{"compound": "BeAl2Po4", "space_group": "I-4", "method": "HSE", "calculated E_g^dir [eV]": 1.61, "calculated fundamental gap including spin–orbit effects [eV]": 0.75, "calculated min. direct gap (incl. SOC) [eV]": 0.75}
{"compound": "BC8N", "space_group": "Cc", "method": "HSE", "calculated E_g^dir [eV]": 0.53}
{"compound": "RbNa3Cu2P2", "space_group": "Pm", "method": "HSE", "calculated E_g^dir [eV]": 1.56, "calculated fundamental gap including spin–orbit effects [eV]": 1.20}
{"compound": "TiNb3O6", "space_group": "R-3", "method": "HSE", "calculated E_g^dir [eV]": 1.54, "calculated fundamental gap including spin–orbit effects [eV]": 1.37}
{"compound": "Na3Pm2YSe6", "space_group": "C2/m", "method": "HSE", "remark": "4f levels left out", "calculated E_g^dir [eV]": 3.00}
{"compound": "Sr2CrHfO6", "space_group": "I4/m", "method": "r²SCAN+U", "calculated E_g^dir [eV]": 0.44, "calculated fundamental gap including spin–orbit effects [eV]": 0.42}
{"compound": "NpTi4S8", "space_group": "R-3m", "method": "HSE", "calculated E_g^dir [eV]": 0.71}
{"compound": "BaAgPdF6", "space_group": "P1", "method": "r²SCAN", "calculated E_g^dir [eV]": 1.15}
{"compound": "CsLiCoBr4", "space_group": "P2_1/m", "method": "HSE", "calculated E_g^dir [eV]": 3.71}
{"compound": "TlLuO2", "space_group": "R-3m", "method": "HSE", "calculated E_g^dir [eV]": 2.14, "calculated fundamental gap including spin–orbit effects [eV]": 1.80}
{"compound": "BaLaCuS3", "space_group": "Pnma", "method": "HSE", "calculated E_g^dir [eV]": 2.19, "calculated fundamental gap including spin–orbit effects [eV]": 2.18}
{"compound": "Rb2ScF5", "space_group": "C2/m", "method": "HSE", "calculated E_g^dir [eV]": 9.25, "calculated fundamental gap including spin–orbit effects [eV]": 9.21}
{"compound": "Rb2CdUSe4", "space_group": "P2/m", "method": "HSE", "calculated E_g^dir [eV]": 2.53}
{"compound": "Mg2SnSe4", "space_group": "P2/m", "method": "r²SCAN", "calculated E_g^dir [eV]": 0.74}
{"compound": "TiSbS3", "space_group": "Pnma", "method": "HSE", "calculated E_g^dir [eV]": 0.81}
{"compound": "RbAcTa2O7", "space_group": "P4/mmm", "method": "HSE", "calculated E_g^dir [eV]": 4.16, "calculated fundamental gap including spin–orbit effects [eV]": 3.84, "calculated min. direct gap (incl. SOC) [eV]": 3.99}